Calculated properties

half-Heusler TaCoSn by TASK → calculated excess of the least direct gap over the band gap in TASK 0.62 eV